Simulation summary

r2SCAN meta-GGA run on tetragonal CoPtSn4 (P4/mmm) finished: DOS at EF with SOC = 0.27 per eV per atom
r2SCAN meta-GGA run on Sc2HfNi9 (P63/mmc) finished: DOS at EF with SOC = 0.86 per eV per atom, cohesive energy including spin-orbit coupling = 5.00 eV per atom
r2SCAN meta-GGA run on orthorhombic CoPdPt14 (Amm2) finished: DOS at EF with SOC = 1.42 per eV per atom
r²SCAN+rVV10 run on monoclinic Ba6Pt2As (C2/m) finished: DOS at EF with SOC = 0.46 per eV per atom
r²SCAN+rVV10 run on La4Bi4O3S8F (I-42m) finished: DOS at EF with SOC = 0.15 per eV per atom
r2SCAN meta-GGA run on monoclinic Y4CTeSe2 (P2/m) finished: DOS at EF with SOC = 0.33 per eV per atom
r²SCAN+rVV10 run on Au3HfTe4 (P-43m) finished: DOS at EF with SOC = 0.43 per eV per atom
r2SCAN meta-GGA run on orthorhombic Co2Pt (Cmcm) finished: DOS at EF with SOC = 0.58 per eV per atom, cohesive energy including spin-orbit coupling = 4.88 eV per atom
r2SCAN meta-GGA run on Ir3Pt (R-3m) finished: DOS at EF with SOC = 1.04 per eV per atom, cohesive energy including spin-orbit coupling = 6.04 eV per atom
r2SCAN meta-GGA run on Na3Tl2US6 (C2/m) finished: DOS at EF with SOC = 0.34 per eV per atom
r2SCAN meta-GGA run on CaPt12B6 (R-3m) finished: DOS at EF with SOC = 0.31 per eV per atom, cohesive energy including spin-orbit coupling = 5.59 eV per atom
r2SCAN meta-GGA run on cubic Pd2AgSn (Fm-3m) finished: DOS at EF with SOC = 0.36 per eV per atom
r2SCAN meta-GGA run on hexagonal Zr5AgSn3 (P63/mcm) finished: DOS at EF with SOC = 0.69 per eV per atom
r2SCAN meta-GGA run on Ti2MnIr2CuGa2 (P-4m2) finished: DOS at EF with SOC = 0.29 per eV per atom
r2SCAN meta-GGA run on tetragonal BaRuIrSi2 (I-4m2) finished: DOS at EF with SOC = 0.34 per eV per atom
r2SCAN meta-GGA run on monoclinic ThRuIn (C2/m) finished: DOS at EF with SOC = 0.40 per eV per atom